tetragonal NaAuF4 (I4/mcm), element: Na | a learned potential, harmonic, on a structure that the potential relaxed and DFT didn't | frequency of the softest zone-centre optic mode with a machine-learning interatomic potential (negative when imaginary) 58 cm⁻¹ | highest zone-centre mode wavenumber from an ML force field neglecting LO/TO splitting 609 cm⁻¹ | lowest phonon frequency at cell-doubling wavevectors from a machine-learning potential (negative if imaginary) 49 cm⁻¹ | imaginary soft-mode frequency from an ML potential (most negative value, 0 if none) 0 cm⁻¹ | highest phonon frequency from a machine-learned interatomic potential 657 cm⁻¹ | average phonon frequency from a machine-learning interatomic potential 267 cm⁻¹
rock-salt ScS (Fm-3m) | PET-MAD, harmonic (on a structure that the potential relaxed and DFT didn't) | frequency of the softest zone-centre optic mode with a machine-learning interatomic potential (negative when imaginary) 324 cm⁻¹ | highest zone-centre mode wavenumber from an ML force field neglecting LO/TO splitting 324 cm⁻¹ | lowest phonon frequency at cell-doubling wavevectors from a machine-learning potential (negative if imaginary) 116 cm⁻¹ | imaginary soft-mode frequency from an ML potential (most negative value, 0 if none) 0 cm⁻¹ | highest phonon frequency from a machine-learned interatomic potential 328 cm⁻¹ | average phonon frequency from a machine-learning interatomic potential 221 cm⁻¹
monoclinic Ni2Mn3O8 (C2/m) | PET-OMat, harmonic (on a structure that the potential relaxed and DFT didn't) | frequency of the softest zone-centre optic mode with a machine-learning interatomic potential (negative when imaginary) 172 cm⁻¹ | highest zone-centre mode wavenumber from an ML force field neglecting LO/TO splitting 663 cm⁻¹ | lowest phonon frequency at cell-doubling wavevectors from a machine-learning potential (negative if imaginary) 63 cm⁻¹ | imaginary soft-mode frequency from an ML potential (most negative value, 0 if none) 0 cm⁻¹ | highest phonon frequency from a machine-learned interatomic potential 689 cm⁻¹ | average phonon frequency from a machine-learning interatomic potential 393 cm⁻¹
orthorhombic Ti6CuAgN2 (Pmmn) | PET-MAD, harmonic (on a structure that the potential relaxed and DFT didn't) | frequency of the softest zone-centre optic mode with a machine-learning interatomic potential (negative when imaginary) 71 cm⁻¹ | highest zone-centre mode wavenumber from an ML force field neglecting LO/TO splitting 599 cm⁻¹ | lowest phonon frequency at cell-doubling wavevectors from a machine-learning potential (negative if imaginary) 43 cm⁻¹ | imaginary soft-mode frequency from an ML potential (most negative value, 0 if none) 0 cm⁻¹ | highest phonon frequency from a machine-learned interatomic potential 599 cm⁻¹ | average phonon frequency from a machine-learning interatomic potential 275 cm⁻¹
hexagonal Ti3O (P6322) | PET-MAD, harmonic (on a structure that the potential relaxed and DFT didn't) | frequency of the softest zone-centre optic mode with a machine-learning interatomic potential (negative when imaginary) 120 cm⁻¹ | highest zone-centre mode wavenumber from an ML force field neglecting LO/TO splitting 510 cm⁻¹ | lowest phonon frequency at cell-doubling wavevectors from a machine-learning potential (negative if imaginary) 81 cm⁻¹ | imaginary soft-mode frequency from an ML potential (most negative value, 0 if none) 0 cm⁻¹ | highest phonon frequency from a machine-learned interatomic potential 511 cm⁻¹ | average phonon frequency from a machine-learning interatomic potential 280 cm⁻¹
RuBeGa2 (I4/mmm) | a learned potential, harmonic, on a structure that the potential relaxed and DFT didn't | frequency of the softest zone-centre optic mode with a machine-learning interatomic potential (negative when imaginary) 159 cm⁻¹ | highest zone-centre mode wavenumber from an ML force field neglecting LO/TO splitting 338 cm⁻¹ | lowest phonon frequency at cell-doubling wavevectors from a machine-learning potential (negative if imaginary) -152 cm⁻¹ | imaginary soft-mode frequency from an ML potential (most negative value, 0 if none) -152 cm⁻¹ | highest phonon frequency from a machine-learned interatomic potential 353 cm⁻¹
NaLi3S2O8 (P-3) | a learned potential, harmonic, on a structure that the potential relaxed and DFT didn't | frequency of the softest zone-centre optic mode with a machine-learning interatomic potential (negative when imaginary) 67 cm⁻¹ | highest zone-centre mode wavenumber from an ML force field neglecting LO/TO splitting 1232 cm⁻¹ | lowest phonon frequency at cell-doubling wavevectors from a machine-learning potential (negative if imaginary) 37 cm⁻¹ | imaginary soft-mode frequency from an ML potential (most negative value, 0 if none) 0 cm⁻¹ | highest phonon frequency from a machine-learned interatomic potential 1304 cm⁻¹ | average phonon frequency from a machine-learning interatomic potential 484 cm⁻¹
monoclinic NO3Cl (P21) | PET-MAD, harmonic (on a structure that the potential relaxed and DFT didn't) | frequency of the softest zone-centre optic mode with a machine-learning interatomic potential (negative when imaginary) 20 cm⁻¹ | highest zone-centre mode wavenumber from an ML force field neglecting LO/TO splitting 1784 cm⁻¹ | lowest phonon frequency at cell-doubling wavevectors from a machine-learning potential (negative if imaginary) 11 cm⁻¹ | imaginary soft-mode frequency from an ML potential (most negative value, 0 if none) 0 cm⁻¹ | highest phonon frequency from a machine-learned interatomic potential 1784 cm⁻¹ | average phonon frequency from a machine-learning interatomic potential 466 cm⁻¹